Simulation summary

Calculations on Fe₂SrB₂O₇ [#155] with PBE+U yield a total magnetic moment of 0.00 μB per formula unit.

With r2SCAN+U, we obtain for CuCrTiO4 [P21/m] a total magnetic moment of 0.00 μB per formula unit.

Calculations on AuBaS₆ [#2] with r2SCAN+rVV10 yield a total magnetic moment of 0.00 μB per formula unit.

With r2SCANh, we obtain for RbCrVCl6 [P-31c] (remark: another spin order may be lower) a total magnetic moment of 6.00 μB per formula unit.